Computed values

With MVS, we obtain for As_C in orthorhombic CN in Pnnm, no. 58 (sublattice concentration 1/16) a net magnetic moment of the simulation cell (spin only) of 0.998 μB and a largest atomic spin magnetic moment of 0.218 μB.
Calculations on O_F in α-cristobalite beryllium fluoride in P4_12_12, no. 92 (sublattice concentration 1/16) with DFT (r2SCAN) yield a net magnetic moment of the simulation cell (spin only) of 1 μB and a largest atomic spin magnetic moment of 0.740 μB.
Calculations on neutral Va_Cl (5-fold site) in tetragonal Cl5Rb2STa in I4mm, no. 107 (36 atoms/cell) with r²SCAN0 (remark: doubtful) yield a net magnetic moment of the simulation cell (spin only) of 1 μB.
With DFT (LDA), we obtain for Mn_Sc (site 2 of 3) in orthorhombic InN4Sc3 in Pmmn, no. 59 (sublattice concentration 1/12) (remark: doubtful: the moment doesn't fit the electron count, so bands are partly filled on this k-mesh) a net magnetic moment of the simulation cell (spin only) of 3.742 μB and a largest atomic spin magnetic moment of 3.714 μB.
With MGGAC, we obtain for Bi_Si in monoclinic CaHfO5Si in C2/c, no. 15 (sublattice concentration 1/4) a net magnetic moment of the simulation cell (spin only) of 1 μB and a largest atomic spin magnetic moment of 0.237 μB.
Calculations on V substituting for Mg in MgO in Fm-3m (1 in 27) with PBEsol+U yield a net magnetic moment of the simulation cell (spin only) of 3 μB and a largest atomic spin magnetic moment of 2.440 μB.
Calculations on neutral Te_Bi in a sheet of BiSiTe3 (30 atoms/cell) with DFT (r2SCAN) yield a net magnetic moment of the simulation cell (spin only) of 1 μB and a largest atomic spin magnetic moment of 0.395 μB.
Calculations on Cd_Ga in orthorhombic GaO4ScZn in Imma, no. 74 (sublattice concentration 1/4) with DFT (PBEsol) (remark: doubtful) yield a net magnetic moment of the simulation cell (spin only) of 0.459 μB and a largest atomic spin magnetic moment of 0.071 μB.
Calculations on neutral Va_Na in rhombohedral sodium gadolinium sulfide in R-3m, no. 166 (28 atoms/cell) with mBEEF yield a net magnetic moment of the simulation cell (spin only) of 48 μB and a largest atomic spin magnetic moment of 6.839 μB.
Calculations on Si substituting for P in TiP2O6F2 in P-3 (1 in 6) with rVV10 (remark: doubtful: the moment doesn't fit the electron count, so bands are partly filled on this k-mesh) yield a net magnetic moment of the simulation cell (spin only) of 0.556 μB and a largest atomic spin magnetic moment of 0.032 μB.
With hybrid DFT (HSE06), we obtain for Ir_Al in cubic AlV3 in Pm-3n, no. 223 (sublattice concentration 1/8) (remark: doubtful) a net magnetic moment of the simulation cell (spin only) of 13 μB.
Calculations on neutral Ge_As in monoclinic As2Fr2Ge in C2/c, no. 15 (30 atoms/cell) with r²SCAN+D3(BJ)-ATM yield a net magnetic moment of the simulation cell (spin only) of 1 μB and a largest atomic spin magnetic moment of 0.287 μB.
With AM05, we obtain for Cu_In in corundum-type indium oxide in R-3c, no. 167 (sublattice concentration 1/12) a net magnetic moment of the simulation cell (spin only) of 2 μB and a largest atomic spin magnetic moment of 0.825 μB.
With DFT (LDA), we obtain for neutral Fe_Ca in monoclinic CaFeO5Ta in C2/c, no. 15 (32 atoms/cell) a net magnetic moment of the simulation cell (spin only) of 4 μB and a largest atomic spin magnetic moment of 3.711 μB.
With mBJ, we obtain for Bi_Si in orthorhombic CdLi2O4Si in Pmn2_1, no. 31 (sublattice concentration 1/4) a net magnetic moment of the simulation cell (spin only) of 1 μB and a largest atomic spin magnetic moment of 0.295 μB.
With DFT (PBEsol), we obtain for Co_Ge in orthorhombic magnesium germanium nitride (25% Co doping) a net magnetic moment of the simulation cell (spin only) of 1 μB and a largest atomic spin magnetic moment of 0.686 μB.